{"formula": "Rb2PaBr4Cl2", "sg": "C2/m", "xc": "HSE06", "theoretical direct band gap [eV]": 3.32}
{"formula": "NbF4", "sg": "I4/mmm", "xc": "r²SCAN+rVV10", "theoretical direct band gap [eV]": 1.10}